{"compound": "TaNb14W", "space_group": "Cmmm", "method": "r2SCAN", "volume of the conventional unit cell [Å³]": 571.5, "number of atoms in the cell": 32}
{"compound": "Pb5S2I6", "space_group": "C2/m", "method": "r²SCAN+rVV10", "unit-cell volume [Å³]": 929.2, "number of formula units Z": 2}
{"compound": "Cs4MgAs2", "space_group": "R-3m", "method": "HSE06", "unit cell volume (hexagonal axes) [Å³]": 1035, "number of atoms in the cell": 21}
{"compound": "CO2", "space_group": "C2", "method": "PBEsol", "cell volume V [Å³]": 221.2, "number of atoms in the cell": 24, "volume per atom [Å³]": 9.218}